Simulation summary

r2SCAN run on Rh2Ir3 in I4/mmm finished: bulk modulus K = 340 GPa
r2SCAN run on IrP2 in Fdd2 finished: bulk modulus K = 208 GPa
PET-OMat-S (machine-learned potential) run on monoclinic NiPtBi₂O₈ in P2/m, No. 10 finished: bulk modulus K = 138 GPa
r2SCAN run on monoclinic Sr₂PtGa₂ in C2/m, No. 12 finished: bulk modulus K = 47 GPa
r²SCAN0 run on tetragonal zircon bismuth vanadate finished: bulk modulus K = 133 GPa; vs experiment: BiVO4 (C2/c): bulk modulus = 150 GPa
PBEsol run on rhombohedral Sc₂SiTe in R3̄m, No. 166 finished: bulk modulus K = 74 GPa
r2SCAN run on tetragonal VCuAl₂ in P4/mmm, No. 123 finished: bulk modulus K = 125 GPa
r2SCAN run on Mn3FeNi4 in I4/mmm finished: bulk modulus K = 155 GPa